Computed values

Within PBEsol, Ca₂SnTe₃ in P-3m1 is found to have a unit cell volume of 188.7 Å³ and a number of atoms in the cell of 6. potassium sodium niobate in R3 was studied in SevenNet-l3i5 (machine-learned potential), where its unit cell volume (hexagonal axes) equals 400.9 Å³, its number of atoms in the cell equals 30 and its volume per atom equals 13.36 Å³.